O2Ti (anatase) | PBE | conventional cell volume: 140.6 Å³ | number of formula units Z: 4